DFT results

When hexagonal MgPbSe2 (P63mc, no. 186) is calculated with PBEsol, the volume of the conventional unit cell (Z = 2) is 252.6 Å³.

When Nb2Fe7 (Fmmm) is calculated with PET-OMat-S (machine-learned potential), the unit cell volume is 455.8 Å³ and the number of atoms in the cell is 36.

When monoclinic Hg4AgF10 (C2/m, no. 12) is calculated with r2SCAN, the unit-cell volume is 422.1 Å³ and the number of atoms in the cell is 30.

We ran rev-vdW-DF2 on matlockite-type BaIF (P4/nmm) and found that its cell volume (Z = 2) is 171.1 Å³.

We ran r2SCAN on SrZr3CS5 (Cmcm) and found that its conventional cell volume is 1026 Å³, its number of atoms in the cell is 40 and its volume per atom is 25.64 Å³.

When cubic PdTe2 (Pa-3, no. 205) is calculated with r2SCAN, the unit cell volume (Z = 4) is 296.2 Å³.

When orthorhombic Pd3B2 (Pnnm, no. 58) is calculated with r2SCAN, the unit-cell volume (Z = 12) is 726.0 Å³.

We ran r2SCAN on CuGeSbTe (R3m) and found that its unit cell volume (hexagonal axes, 12 atoms) is 326.3 Å³.

We ran r2SCAN on orthorhombic AlWSe4 (Cmmm, no. 65) and found that its volume of the unit cell is 269.6 Å³ and its number of atoms in the cell is 12.

When orthorhombic Al4LiAu (Cccm, no. 66) is calculated with PET-OMat-S (machine-learned potential), the volume of the conventional unit cell is 396.5 Å³, the number of atoms in the cell is 24 and the volume per atom is 16.52 Å³.

When trigonal VBiCs4Cl12 (P-3m1, no. 164) is calculated with MACE-MPA-0 (machine-learned potential), the unit cell volume (Z = 1) is 700.9 Å³.

We ran PET-OMAD-S (machine-learned potential) on tetragonal PbCl2 (P42/mnm, no. 136) and found that its unit-cell volume (6 atoms) is 196.6 Å³ and its volume per atom is 32.77 Å³.

We ran SevenNet-0 (machine-learned potential) on ilmenite-type ZnSiO3 and found that its unit cell volume (hexagonal axes, Z = 6) is 280.8 Å³ and its volume per atom is 9.359 Å³.

We ran PET-OMat-S (machine-learned potential) on orthorhombic AlGa2As3 (Imm2, no. 44) and found that its unit cell volume (Z = 2) is 284.7 Å³.

When orthorhombic BeZnHgTe3 (Imm2, no. 44) is calculated with r²SCAN+rVV10, the unit-cell volume (Z = 2) is 337.4 Å³.

When KNi2S2 (I4/mmm) is calculated with PBE, the conventional cell volume is 184.1 Å³, the number of formula units Z is 2 and the volume per atom is 18.41 Å³.

When hexagonal AgTi6Sb2 (P-62m, no. 189) is calculated with PBEsol, the unit cell volume (Z = 1) is 161.0 Å³.

We ran LDA on trigonal Nb4CP3 (P3m1, no. 156) and found that its volume of the unit cell is 228.4 Å³, its number of atoms in the cell is 16 and its volume per atom is 14.27 Å³.

We ran HSE06 on trigonal Sn2CoPd2Au (P3m1, no. 156) and found that its volume of the unit cell (6 atoms) is 97.84 Å³ and its volume per atom is 16.31 Å³.

We ran r2SCAN on cubic RuHfSi (F-43m, no. 216) and found that its unit cell volume is 216.6 Å³ and its number of formula units Z is 4.

When tetragonal Ir4SrP3 (P4/mmm, no. 123) is calculated with PBEsol, the cell volume (8 atoms) is 132.6 Å³.

When orthorhombic NiNa2As2 (Cmcm, no. 63) is calculated with r2SCAN, the cell volume (20 atoms) is 417.0 Å³ and the volume per atom is 20.85 Å³.

We ran SevenNet-0 (machine-learned potential) on spinel In2CdO4 and found that its volume of the unit cell (Z = 8) is 812.0 Å³.

We ran r2SCAN on trigonal Ga2Be4Th5Si5 (P3m1, no. 156) and found that its conventional cell volume is 637.1 Å³ and its number of atoms in the cell is 32.